Calculations on tetragonal Nb₂Rh₂InSb in No. 122 with r²SCAN yield an elastic constant C13 of 124.6 GPa, an elastic constant C33 of 251.6 GPa, an elastic constant C44 of 69.24 GPa, a Poisson's ratio (Voigt–Reuss–Hill average) of 0.322, an aggregate compressional wave velocity VP of 5.371 km s⁻¹ and a shear sound speed (polycrystalline) of 2.750 km s⁻¹.
With LDA, we obtain for tetragonal In₂CdF₄ in No. 139 an elastic constant C13 of 28.47 GPa, an elastic constant C33 of 64.00 GPa, an elastic constant C44 of 23.22 GPa and a Poisson's ratio (Voigt–Reuss–Hill average) of 0.290.
With PBEsol, we obtain for hexagonal Fe₆BGe₂ in No. 189 an elastic constant C13 of 148.4 GPa, an elastic constant C33 of 246.6 GPa, an elastic constant C44 of 124.8 GPa, a maximum local spin moment of 2.272 μ_B, a Poisson's ratio (Voigt–Reuss–Hill average) of 0.306 and an aggregate compressional wave velocity VP of 6.204 km s⁻¹.
With PBEsol, we obtain for CaHfPt2 in P4/mmm an elastic constant C13 of 74.37 GPa, an elastic constant C33 of 157.4 GPa, an elastic constant C44 of 39.17 GPa, an orientationally averaged unscreened plasma frequency of 5.388 eV, a Drude ħω_p (ab-plane component) of 5.661 eV and an intraband plasma frequency ωp (E ∥ c) of 4.797 eV.
With optB88-vdW, we obtain for hexagonal LuIr in No. 194 an elastic constant C13 of 116.8 GPa, an elastic constant C33 of 211.2 GPa, an elastic constant C44 of 53.68 GPa, a Poisson's ratio (Voigt–Reuss–Hill average) of 0.347, an aggregate compressional wave velocity VP of 3.585 km s⁻¹ and a shear sound speed (polycrystalline) of 1.736 km s⁻¹.
With PBEsol, we obtain for rhombohedral BaRhAl₂ in No. 166 an elastic constant C13 of 24.72 GPa, an elastic constant C33 of 92.07 GPa, an elastic constant C44 of 17.98 GPa, an orientationally averaged unscreened plasma frequency of 4.976 eV, a ρ0λ averaged over transport directions of 11.64 10⁻¹⁶ Ω m² and a ρλ figure of merit for basal-plane transport of 8.753 10⁻¹⁶ Ω m².
Calculations on trigonal Sr₂MgSe₃ in No. 164 (same cell size and shape as Sr₂MgS₃) with PBEsol yield an elastic constant C13 of 67.53 GPa, an elastic constant C33 of 119.2 GPa, an elastic constant C44 of 58.50 GPa, a Poisson's ratio (Voigt–Reuss–Hill average) of 0.302, an aggregate compressional wave velocity VP of 5.092 km s⁻¹ and a shear sound speed (polycrystalline) of 2.713 km s⁻¹.
Calculations on tetragonal Ta₂Mn in No. 139 with HSE06 yield an elastic constant C13 of 146.6 GPa, an elastic constant C33 of 416.8 GPa, an elastic constant C44 of 133.3 GPa, a Poisson's ratio (Voigt–Reuss–Hill average) of 0.257, an aggregate compressional wave velocity VP of 5.317 km s⁻¹ and a shear sound speed (polycrystalline) of 3.039 km s⁻¹.
With r²SCAN, we obtain for KAuH3 in I4/mmm an elastic constant C13 of 9.38 GPa, an elastic constant C33 of 44.18 GPa, an elastic constant C44 of 12.60 GPa, a Poisson's ratio (Voigt–Reuss–Hill average) of 0.217, an aggregate compressional wave velocity VP of 2.558 km s⁻¹ and a shear sound speed (polycrystalline) of 1.537 km s⁻¹.